DFT results

Crystal	Symmetry	Theory	Result
MnCo3Ge2	Pnma	GGA-PBE	unit-cell volume (24 atoms) 297.1 Å³
ScZrGa	I4mm	r²SCAN	unit-cell volume (6 atoms) 123.2 Å³; volume per atom 20.54 Å³
TiMo5	P2/m	r2SCAN+SOC	unit-cell volume (Z = 1) 93.56 Å³
Ba2BC3N3	P-1	r²SCAN	unit-cell volume (Z = 2) 290.9 Å³; volume per atom 16.16 Å³